DFT results

C20H10Cl2N2O2 (dichloroquinacridone) in P-1, triclinic was studied in r2SCAN + SOC, where its valence spin splitting equals 0.00 meV, its valence spin splitting coefficient α equals 0.00 eV Å, its conduction spin splitting equals 0.00 meV and its conduction spin splitting coefficient α equals 0.00 eV Å.

AgPmBaTe3 in Cmcm, orthorhombic was studied in r2SCAN+rVV10, where its electrons per atom (filled shells, Ag 4d) equals 9.9, its band centre from the valence band top (filled shells, Ag 4d) equals -4.31 eV, its electrons per atom (filled shells, Ba 5p) equals 6.0, its band centre from the valence band top (filled shells, Ba 5p) equals -13.50 eV, its electrons per atom (filled shells, Pm 5d) equals 2.0 and its electrons per atom (filled shells, Te 5s) equals 1.8.

LiTcCl6 in C2/m was studied in r2SCAN+rVV10, where its bulk modulus equals 21 GPa.

Within r2SCAN with HSE06 band edges, a lithium dopant on a cadmium site (Li_Cd) in CdSO4·H2O in P2_1/c, monoclinic (remark: further charges may be stable) is found to have a zero phonon line (electron capture at charge 0) of 3.87 eV, a relaxation energy (electron capture at charge 0) of 1.38 eV, a mean phonon energy (electron capture at charge 0) of 113 meV, a classical barrier to nonradiative capture (electron capture at charge 0) of 1.12 eV, an emission peak if radiative (electron capture at charge 0) of 2.49 eV and an emission width at 300 K (electron capture at charge 0) of 0.94 eV.

Mg on Zn's site next to N on O's site in wurtzite ZnO in P63mc was studied in hybrid DFT (HSE06), where its net spin moment (charge 0) equals 1 μB and its net spin moment (charge -1) equals 0 μB.

Cu5YBa2S6 in C2/m, monoclinic was studied in HSE06 + SOC, where its undoped Seebeck coefficient (900 K) equals -364 μV/K.

Within SOGGA, Sn2AgCu2 in P-3m1, trigonal is found to have a formation energy of 0.00 eV per atom.

MoGa2NiO6 in C2/c, monoclinic was studied in r2SCAN+U, where its calculated least direct gap equals 1.78 eV.